Calculations on Cd4HgSe2Te3 (R3m) (at 4 GPa) with GAM yield a cell volume per atom of 32.4 Å³ per atom.
Calculations on Cu<sub>2</sub>F<sub>6</sub>Te (#148) with rVV10 (remark: without LO-TO splitting) yield a highest phonon wavenumber at q = 0 (without LO–TO splitting) of 393 1/cm.
Calculations on double perovskite Gd<sub>2</sub>O<sub>6</sub>TiZn with r2SCAN meta-GGA yield a mean Gd spin moment together with the spin it induces in its surroundings of 7 μB.
Calculations on O<sub>13</sub>V<sub>7</sub> (#2) with r2SCAN meta-GGA yield a magnetization of 0.53 T and a DOS spin polarization at E<sub>F</sub> of 100 %.
Calculations on P63/mmc MoTe2(0001) on P-3m1 CaMg2Bi2(0001) with r2SCAN+rVV10 yield a work of interfacial separation of 0.38 J/m2 and a shortest interatomic distance across the interface of 3.07 angstrom.
Calculations on Pd8Au2Te (Immm) with r2SCAN meta-GGA yield an electron occupation of the 5p subshell per tellurium atom of 3.7 and a Te 5p-band center vs. E<sub>F</sub> (occupied states) of -5.48 eV.
Calculations on Cr<sub>2</sub>O<sub>24</sub>P<sub>6</sub>SnTi<sub>3</sub> (#1) with r2SCAN+U yield an E_above_hull of 58 meV per atom, a ρ of 3.43 g cm⁻³ and a formation enthalpy with spin-orbit coupling of -2.585 eV per atom.
Calculations on Zr5Ru3 (P4/mmm) (on the lattice of Ti5Ru3) with GGA-PBEsol yield a lowest optical phonon frequency at Γ (imaginary shown as negative) of 87.33 1/cm.
With r2SCAN+rVV10, we obtain for Ca<sub>4</sub>I<sub>2</sub>Te<sub>3</sub> (#12) a splitting of the top two valence bands of 0.00 eV.
Calculations on the (0 1 0) Co<sub>2</sub>Ge<sub>3</sub>RhSc<sub>3</sub> surface (#38) (d<sub>slab</sub> = 5.5 Å) with HSE06 hybrid DFT (remark: doubtful: it includes the strain energy of another functional's geometry) yield a surface energy per unit area of 1.52 J/m2.
Calculations on AsNOTh<sub>2</sub> (#156) with r2SCAN meta-GGA yield a net magnetization of 0.00 μ_B/atom.
With r2SCAN meta-GGA, we obtain for BiF<sub>6</sub>Rb<sub>2</sub>Tl (#14) an E_above_hull of 36 meV per atom, a cohesive energy of 3.71 eV per atom, a ρ of 5.39 g cm⁻³ and a formation enthalpy with spin-orbit coupling of -2.524 eV per atom.
With GGA-PBEsol, we obtain for F<sub>6</sub>Rb<sub>2</sub>RuTl (#225) a cell volume per atom of 18.8 Å³ per atom.
Calculations on BiBr<sub>6</sub>MgNa (#163) with r2SCAN+rVV10 shifted to the HSE06 gap yield a refractive index for 589 nm light polarised normal to the c axis of 2.13 and an index of refraction for c-polarized light (589 nm) of 2.07.
Calculations on InSe<sub>3</sub> (#1) with r2SCAN+rVV10 yield a modulus of rigidity of 7.3 GPa, a modulus of elasticity in tension of 19.5 GPa, a Poisson's ratio of 0.34, a ρ of 5.17 g cm⁻³, a bulk modulus of 18.3 GPa and a universal anisotropic index of 9.6.
With r2SCAN+rVV10, we obtain for C12H12Cl2N2O4S (P-1) an effective mass of holes at 16° to the a-axis of 2.0 m₀, a hole mass 6° off the ab-plane normal of 9.8 m₀ and an effective hole mass along a direction 15 degrees from the crystallographic b axis of 13 m₀.
Calculations on SSe<sub>4</sub>Sn<sub>5</sub> (#139) with HISS (remark: doubtful: the gap is so narrow that the bands may be crossed or inverted) yield a theoretical lowest direct bandgap of 0.091 eV.
Calculations on Al<sub>6</sub>CoGa<sub>2</sub> (#189) with PBEsol+DMFT at 600 K with a fixed double counting, paramagnetic yield a DMFT bandgap E<sub>g</sub> in the PM phase of 0.0 eV, a DFT+DMFT mass enhancement factor of 1.05, a DMFT Sommerfeld coefficient C<sub>el</sub>/T per formula unit of 6.1 mJ/(mol K²), a largest unscreened (instantaneous) local moment along one axis within DMFT of 1.29 μB and a largest long-lived local moment along one axis in paramagnetic DMFT of 0.03 μB.
With r2SCAN with HSE06 band edges, we obtain for Zn vacancy in ZnTa2O6 (Pbcn) an unpaired electron count at charge +3 of 1, an unpaired electron count at charge +2 of 0.00 and an unpaired electron count at charge -2 of 0.00.
Calculations on AlNbRu<sub>2</sub> (#123) with RPA@r2SCAN yield a ΔE<sub>f</sub> of -0.62 eV per atom.
With r2SCAN + SOC, we obtain for electrons in GeSiO4 (P3121) a thermopower at 600 K for a doping level of 1e+18 cm⁻³ of -491 uV/K, a thermopower at 600 K for a doping level of 1e+19 cm⁻³ of -296 uV/K and a thermopower at 600 K for a doping level of 1e+20 cm⁻³ of -123 uV/K.
With GGA-PBEsol, we obtain for ZnMoF6 (P4/mmm) (P4/mmm order with 33% unlike pairs) a net magnetization of 0.22 μ_B/atom.
Calculations on B<sub>2</sub>Hf<sub>2</sub>Re (#127) with r2SCAN meta-GGA yield a majority-minus-minority spin polarisation of the current of 0.00 %, a minimum directional plasma frequency of 3.00 eV, a largest principal value of the plasma frequency tensor of 5.41 eV, a ρλ figure of merit of 19.6 10⁻¹⁶ Ω m², a ρ × λ (best axis) of 10.7 10⁻¹⁶ Ω m² and a highest ρλ among the transport axes of 33.8 10⁻¹⁶ Ω m².
With r2SCAN meta-GGA, we obtain for Cu2MgO4 (I41/a) (at 300 K) a median mean free path (MFP) of heat-conducting phonons of 25 nm, a median velocity of the phonons responsible for heat conduction of 3.5 km s⁻¹ and a median relaxation time τ of the heat carriers of 6.0 ps.
Calculations on a silicon atom occupying a gallium lattice site in Cu<sub>2</sub>Ga<sub>2</sub>S<sub>3</sub>Se (#5) (at the defect's most favorable μ limit) with r2SCAN with HSE06 band edges yield a formation energy ΔE<sub>f</sub> with the Fermi level at the center of the bandgap of 0.65 eV.
Calculations on HfZr2Fe3 (P4/mmm) with r2SCAN + SOC yield a μ<sub>orb</sub> of Zr (spins ∥ a) of -0.001 μB.
With r2SCAN meta-GGA, we obtain for AgGaMg<sub>2</sub>Zn (#11) a Re ε<sub>r</sub> at 633 nm wavelength of -16 and an imaginary permittivity ε″ at 633 nm of 28.
Calculations on Ag<sub>3</sub>AuBa<sub>2</sub>Sn<sub>4</sub> (#115) with r2SCAN meta-GGA yield a ΔE<sub>f</sub> of -0.46 eV per atom.
Calculations on PZT 25/75 (#107) with GW (G0W0@r2SCAN) yield a theoretical band gap E<sub>g</sub> of 3.45 eV.
Calculations on C9H25NOPbSi2 (P-1, #2) with r2SCAN+rVV10 yield an electron occupation of the 2p subshell per oxygen atom of 4.7 and a centre of gravity of the occupied O 2p states with respect to the top of the valence band of -3.18 eV.
When AlAs (F-43m) is measured, the density is 3.73 g/cm³ (300 K). When AlAs (sphalerite, F-43m) is measured, the cohesive energy is 172.35 kcal/mol (heat of atomization from formation and evaporation heats). Calculations on WZ aluminium arsenide with r2SCAN+rVV10 yield a ρ of 3.72 g cm⁻³ and a cohesive energy of 4.00 eV per atom.
With r2SCAN with HSE06 band edges, we obtain for a chromium atom occupying a scandium lattice site in InS<sub>6</sub>Sc<sub>3</sub> (#146) (under growth conditions most conducive to the defect, on the 3a site at (0, 0, 0.2)) a formation energy ΔE<sub>f</sub> with the Fermi level at the center of the bandgap of 0.31 eV.